Calculated properties

## ZnTe
r2SCAN+rVV10 results
cohesive energy (Ec): 2.63 eV per atom
observed: cohesive energy = 109 kcal/mol (ZnS type, atomization enthalpy at 298 K, thermochemical cycle)

## FeOCl (Pmmn)
r2SCAN results
cohesive energy (Ec): 4.36 eV per atom

## monoclinic Na3AlF6
r2SCAN results
cohesive energy (Ec): 4.61 eV per atom

## NaSb (P21/c)
r2SCAN results
cohesive energy (Ec): 2.27 eV per atom